Formula	Space group	Case	Theory	Remark	Trap level E<sub>t</sub> − E<sub>v</sub> (+1/0) [eV]	Donor ionization energy (+1/0) [eV]
rutile GeO2	P42/mnm	Cl on O's site	HSE06 hybrid DFT	-	3.71	0.02
orthorhombic WO<sub>2</sub>Cl<sub>2</sub> (tungsten dichloride dioxide)	Pmc2<sub>1</sub>, #26	H interstitial (H<sub>i</sub>)	DD-RSH-CAM	further charges may be stable	3.02	1.61